DFT (r2SCAN) gives Sr2BiAlO6 in P21/c a volume of the unit cell (20 atoms) of 250.8 Å³.

PW91 predicts that rock-salt NbC in Fm-3m has a volume of the unit cell of 90.66 Å³ and a number of atoms in the cell of 8.